Calculated properties

According to r²SCAN+rVV10, triclinic C12H16Cl2MnN2O3 [P-1] has an EFG tensor eigenvalue V_zz for Mn of -3.40 ×10²¹ V/m², a η_Q(Mn) of 0.30, an unsigned quadrupole coupling constant (QCC) of Mn of 27.1 MHz and a highest nuclear quadrupole resonance frequency of manganese of 7.99 MHz.